TiGe (No. 123) by SG4 (remark: doubtful: the cell is unstable against strain in DFT) → second-order elastic constant C11 218.4 GPa, second-order elastic constant C12 66.64 GPa, second-order elastic constant C13 98.73 GPa, second-order elastic constant C33 226.7 GPa, second-order elastic constant C44 40.21 GPa